Simulation summary

Formula & Functional & Energy relative to zinc blende [meV/atom] \\
\hline
cadmoselite (cadmium(II) selenide) & PBE+D3 & 2.00 \\